Computed values

At the LAK level, O5VW (space group Amm2, #38) (remark: another spin order may be lower) shows a net moment per formula unit of 0.92 μB.

At the r2SCAN level, ZrCo2 (space group P63/mmc) shows a net moment per formula unit of 2.32 μB.

According to LDA, Co3Pd (space group Imm2) (remark: another spin order may be lower) has a net moment per formula unit of 5.40 μB.

According to OFR2, InPt2Pu2 (space group P4/mbm, #127) (remark: not the ground state) has a net moment per formula unit of 10.08 μB.

According to SCAN+rVV10, Fe3As2O8 (space group P-1) (remark: another spin order may be lower) has a net moment per formula unit of 12.00 μB.

According to r2SCAN, Na2Sc24Sb6N21 (space group C2/m) has a net moment per formula unit of 0.00 μB.

According to LDA, Ag3Mn2Ni3 (space group P-4m2, #115) (remark: another spin order may be lower) has a net moment per formula unit of 9.14 μB.

At the r2SCAN+U level, Mn16Si15O45(CO3) (space group P1) shows a net moment per formula unit of 0.00 μB.

At the r2SCAN level, N4W2Zr (space group Cc, #9) shows a net moment per formula unit of 0.00 μB.

At the r2SCAN+rVV10 level, Cd4Te5Zn (space group R3m, #160) shows a net moment per formula unit of 0.00 μB.

According to PBE, Cs6PdRbTe2 (space group P-1, #2) has a net moment per formula unit of 0.00 μB.

According to r2SCAN, HgInPSe (space group R3m) has a net moment per formula unit of 0.00 μB.

According to PBEsol, Ca2ThS3 (space group P-3m1) has a net moment per formula unit of 0.00 μB.

At the r2SCAN+U level, O11Ti5Tl2 (space group P2_1/m, #11) shows a net moment per formula unit of 0.00 μB.

At the r2SCAN+rVV10 level, Fe5Pb (space group P4/mmm, #123) (remark: another spin order may be lower) shows a net moment per formula unit of 13.78 μB.

At the r2SCAN+rVV10 level, Cu3NaSe8Sn2Zn2 (space group P-4, #81) shows a net moment per formula unit of 0.00 μB.

According to r2SCAN+U, AsNiO3 (space group R3, #146) has a net moment per formula unit of 0.00 μB.

According to PBEsol, Nb2O8VW (space group Pmmm, #47) (remark: another spin order may be lower) has a net moment per formula unit of 2.51 μB.

At the HSE06 level, Mo2PtS10Sn2 (space group P-3m1, #164) shows a net moment per formula unit of 0.29 μB.

According to r2SCAN, F12Fe4KLi3 (space group Pm, #6) has a net moment per formula unit of 0.00 μB.

At the r2SCAN+rVV10 level, CuGa2Se3I (space group Cm) shows a net moment per formula unit of 0.00 μB.

At the r2SCAN+rVV10 level, BaNiC2 (space group P41) shows a net moment per formula unit of 0.00 μB.

According to HSE06, Ge2SiTa3V3 (space group P-62m, #189) (remark: another spin order may be lower) has a net moment per formula unit of 4.06 μB.

According to r2SCAN, NaMo6Se8 (space group R-3) has a net moment per formula unit of 0.00 μB.

At the r2SCAN level, CrMo2O6Ta (space group R3, #146) (remark: doubtful; another spin order may be lower) shows a net moment per formula unit of 1.0 μB.

According to r2SCAN, Y3Pd2 (space group P4/mbm) has a net moment per formula unit of 0.00 μB.

According to LDA, CoGa3Mo2 (space group P4_132, #213) has a net moment per formula unit of 0.00 μB.

At the PBE+U level, AlF6FeLi (space group P321, #150) (remark: another spin order may be lower) shows a net moment per formula unit of 4.00 μB.

At the r2SCAN level, CdMg16O24Sr7 (space group Fmm2, #42) shows a net moment per formula unit of 0.00 μB.

At the WC level, VZrCrRu (space group P4mm) shows a net moment per formula unit of 0.44 μB.

According to HSE06, Fe4NbPd (space group F-43m, #216) has a net moment per formula unit of 9.62 μB.

According to PBEsol, CoSi3Ta8 (space group P422, #89) has a net moment per formula unit of 0.00 μB.